{"formula": "LuCuO2 (lutetium copper oxide)", "sg": "R-3m", "case": "at 300 K", "xc": "DFT-r2SCAN", "phononic part of the thermal conductivity for heat flow along the crystallographic a axis [W/m·K]": 19, "κ_lat (b axis) [W/m·K]": 19, "c-axis lattice thermal conductivity [W/m·K]": 22}
{"formula": "Zn3Ga2Se6 (zinc gallium selenide)", "sg": "R3", "case": "at 300 K", "xc": "DFT-r2SCAN", "lattice thermal conductivity κL [W/m·K]": 6.0, "isotopically pure κph [W/m·K]": 6.1, "lattice thermal conductivity including grain-boundary scattering (100 nm grains) [W/m·K]": 2.7, "phononic thermal diffusivity [mm²/s]": 3.7, "constant-volume volumetric heat capacity ρc_v [MJ/(m³ K)]": 1.64, "mode-heat-capacity-weighted average anharmonic linewidth as a percentage of frequency": 1.3}
{"formula": "Ti6Ge5 (titanium germanide)", "sg": "Ibam", "case": "at 600 K", "xc": "DFT-r2SCAN", "remark": "metallic, and in good metals electrons carry most of the heat; by r2SCAN, their part is 4.2 W/(m K) at 300 K; the lattice part leaves out scattering by electrons, so may be too high", "lattice thermal conductivity κL [W/m·K]": 3.0, "isotopically pure κph [W/m·K]": 3.1, "lattice thermal conductivity including grain-boundary scattering (100 nm grains) [W/m·K]": 2.5, "phononic thermal diffusivity [mm²/s]": 1.2, "constant-volume volumetric heat capacity ρc_v [MJ/(m³ K)]": 2.55, "mode-heat-capacity-weighted average anharmonic linewidth as a percentage of frequency": 1.5}
{"formula": "ZnAlAsS", "sg": "R3m", "case": "at 600 K", "xc": "DFT-r2SCAN", "phononic part of the thermal conductivity for heat flow along the crystallographic a axis [W/m·K]": 7.7, "κ_lat (b axis) [W/m·K]": 7.7, "c-axis lattice thermal conductivity [W/m·K]": 7.6}